Calculated properties

LiMgMoF₆ (P3̄1c) by r2SCAN+U => electron mass (in the ab plane) 33 m_e